Calculated properties

Crystal & observed & Functional & Remark & Result \\
\hline
cubic NaCl(110)/orthorhombic KAs(001) heterointerface & - & r2SCAN+rVV10 with HSE06 band edges & - & barrier height for holes going from the film to the substrate -5.14 eV; barrier height for electrons going from the substrate to the film 0.197 eV \\
trigonal Si$_3$N$_4$(10$\bar{1}$0)/cubic Si(110) heterointerface & the interface of Si with Si3N4 (amorphous): valence band offset = 2 eV (Si's edge is the higher, film, approximate), conduction band offset = 2 eV (in size, film) & r2SCAN+rVV10 with HSE06 band edges & - & barrier height for holes going from the film to the substrate -2.17 eV; barrier height for electrons going from the substrate to the film 2.86 eV \\
rhombohedral BaSiF$_6$(11$\bar{2}$0)/tetragonal CdZnTe$_2$(100) [zincblende (110)] heterointerface & - & r2SCAN+rVV10 with HSE06 band edges & - & barrier height for holes going from the film to the substrate -5.21 eV; barrier height for electrons going from the substrate to the film 3.58 eV \\
cubic Ge(110)/tetragonal InGaP$_2$(100) [zincblende (110)] heterointerface, fit 3 & - & r2SCAN+rVV10 with HSE06 band edges & this method missed its lab check & barrier height for holes going from the film to the substrate 0.96 eV; barrier height for electrons going from the substrate to the film -0.15 eV \\
cubic MgSe(100)/monoclinic Ga$_2$O$_3$(100) heterointerface & - & r2SCAN+rVV10 with HSE06 band edges & - & barrier height for holes going from the film to the substrate 2.66 eV; barrier height for electrons going from the substrate to the film 1.03 eV \\
cubic ZnSe(100)/orthorhombic BaZnOS(010) heterointerface & - & r2SCAN+rVV10 with HSE06 band edges & - & barrier height for holes going from the film to the substrate 1.25 eV; barrier height for electrons going from the substrate to the film 0.21 eV \\
orthorhombic BiGaO$_3$(010)/hexagonal WS$_2$(0001) heterointerface & - & r2SCAN+rVV10 with HSE06 band edges & - & barrier height for holes going from the film to the substrate 0.0350 eV; barrier height for electrons going from the substrate to the film 1.47 eV \\
F-43m CdSe(110) on I-42d ZnSnSb2(110) & - & r2SCAN+rVV10 with dielectric-dependent hybrid r2SCAN band edges & not checked against measurements & barrier height for holes going from the film to the substrate -1.59 eV; barrier height for electrons going from the substrate to the film -0.15 eV \\
cubic K$_2$Se(111)/cubic Ge(111) heterointerface & - & r2SCAN+rVV10 with HSE06 band edges & - & barrier height for holes going from the film to the substrate -1.36 eV; barrier height for electrons going from the substrate to the film 0.933 eV \\
trigonal PbSb$_2$O$_6$(11$\bar{2}$0)/tetragonal MnO$_2$(101) heterointerface & - & r2SCAN+rVV10 with HSE06 band edges & - & barrier height for holes going from the film to the substrate 0.35 eV; barrier height for electrons going from the substrate to the film 1.79 eV \\
tetragonal CuInTe$_2$(110)/orthorhombic Si$_2$CN$_4$(100) heterointerface & - & r2SCAN+rVV10 with HSE06 band edges & - & barrier height for holes going from the film to the substrate 1.82 eV; barrier height for electrons going from the substrate to the film -3.11 eV \\
tetragonal BiOCl(001)/cubic La$_2$Sn$_2$O$_7$(100) heterointerface & - & r2SCAN+rVV10 with HSE06 band edges & - & barrier height for holes going from the film to the substrate -0.69 eV \\
Fd-3m Si(110) on Pna21 LiB3O5(100) & - & r2SCAN+rVV10 with HSE06 band edges & - & barrier height for holes going from the film to the substrate 5.20 eV; barrier height for electrons going from the substrate to the film -2.10 eV \\
hexagonal WS$_2$(0001)/tetragonal BaHBr(001) heterointerface & - & r2SCAN+rVV10 with HSE06 band edges & - & barrier height for holes going from the film to the substrate 0.827 eV; barrier height for electrons going from the substrate to the film -1.75 eV \\
trigonal MgBr$_2$(0001)/cubic BeTe(110) heterointerface & - & r2SCAN+rVV10 with HSE06 band edges & - & barrier height for holes going from the film to the substrate -2.42 eV; barrier height for electrons going from the substrate to the film 0.652 eV \\
orthorhombic Ba$_2$ZnBi$_2$(010)/triclinic HfZrO$_4$(001) [baddeleyite (001)] heterointerface & - & r2SCAN+rVV10 with HSE06 band edges & - & barrier height for holes going from the film to the substrate 4.55 eV; barrier height for electrons going from the substrate to the film -0.787 eV \\
cubic ZnGa$_2$O$_4$(100)/cubic AgCl(100) heterointerface & - & r2SCAN+rVV10 with HSE06 band edges & - & barrier height for holes going from the film to the substrate -1.78 eV \\
tetragonal TlInTe$_2$(100)/cubic InP(111)B heterointerface & - & r2SCAN+rVV10 with HSE06 band edges & - & barrier height for holes going from the film to the substrate 0.698 eV; barrier height for electrons going from the substrate to the film 0.229 eV \\
tetragonal CuAlS$_2$(110)/cubic GaP(110) heterointerface & - & r2SCAN+rVV10 with dielectric-dependent hybrid r2SCAN band edges & not checked against measurements & barrier height for holes going from the film to the substrate -0.61 eV; barrier height for electrons going from the substrate to the film 0.52 eV \\
cubic TbN(100)/orthorhombic GeAsSe(001) heterointerface & - & r2SCAN+rVV10 with HSE06 band edges & 4f levels left out & barrier height for holes going from the film to the substrate 1.32 eV; barrier height for electrons going from the substrate to the film -0.230 eV \\
rhombohedral KDyS$_2$(10$\bar{1}$4)/orthorhombic Sb$_2$Se$_3$(100) heterointerface, fit 2 & - & r2SCAN+rVV10 with HSE06 band edges & 4f levels left out & barrier height for holes going from the film to the substrate -0.0431 eV; barrier height for electrons going from the substrate to the film 1.78 eV \\
hexagonal WSe$_2$(0001)/cubic MgO(100) heterointerface & - & r2SCAN+rVV10 with HSE06 band edges & - & barrier height for holes going from the film to the substrate 0.94 eV; barrier height for electrons going from the substrate to the film -4.33 eV \\
orthorhombic Al$_2$TiO$_5$(010)/rhombohedral GeTe(11$\bar{2}$0) heterointerface & - & r2SCAN+rVV10 with HSE06 band edges & - & barrier height for holes going from the film to the substrate -4.27 eV; barrier height for electrons going from the substrate to the film -0.250 eV \\
cubic PbTiO$_3$(100)/tetragonal Cu$_2$ZnSiTe$_4$(001) heterointerface & - & r2SCAN+rVV10 with HSE06 band edges & - & barrier height for holes going from the film to the substrate -2.20 eV; barrier height for electrons going from the substrate to the film -0.367 eV \\
tetragonal MgF$_2$(100)/tetragonal Sr$_4$P$_2$O(101) heterointerface & - & r2SCAN+rVV10 with HSE06 band edges & - & barrier height for holes going from the film to the substrate -6.49 eV; barrier height for electrons going from the substrate to the film 1.24 eV \\
cubic PbSe(110)/monoclinic CuNbO$_3$(110) heterointerface & - & r2SCAN+rVV10 with HSE06 band edges & - & barrier height for holes going from the film to the substrate 1.15 eV \\
P21/c Ca3WO6(001) on P63/m Ba4Ta2O9(0001) & - & r2SCAN+rVV10 with HSE06 band edges & - & barrier height for holes going from the film to the substrate -0.39 eV; barrier height for electrons going from the substrate to the film -1.38 eV \\
hexagonal Na$_3$P(10$\bar{1}$1)/rhombohedral MgCN$_2$(01$\bar{1}$2) heterointerface & - & r2SCAN+rVV10 with HSE06 band edges & - & barrier height for holes going from the film to the substrate 2.39 eV; barrier height for electrons going from the substrate to the film -1.48 eV \\
tetragonal AgInS$_2$(110)/tetragonal AgAlSe$_2$(110) heterointerface, fit 3 & - & r2SCAN+rVV10 & this method missed its lab check & barrier height for holes going from the film to the substrate -0.12 eV; barrier height for electrons going from the substrate to the film -1.10 eV \\
cubic BaF$_2$(110)/monoclinic BaBiO$_3$(111) heterointerface & - & r2SCAN+rVV10 with HSE06 band edges & - & barrier height for holes going from the film to the substrate -4.91 eV; barrier height for electrons going from the substrate to the film 3.33 eV \\
hexagonal AlN(10$\bar{1}$0)/orthorhombic Cu$_2$MgSiS$_4$(010) heterointerface & - & r2SCAN+rVV10 with HSE06 band edges & - & barrier height for holes going from the film to the substrate -1.28 eV; barrier height for electrons going from the substrate to the film 1.25 eV \\
tetragonal SnO$_2$(100)/orthorhombic CaSc$_2$O$_4$(001) heterointerface & - & r2SCAN+rVV10 with HSE06 band edges & - & barrier height for holes going from the film to the substrate -1.26 eV; barrier height for electrons going from the substrate to the film -3.60 eV \\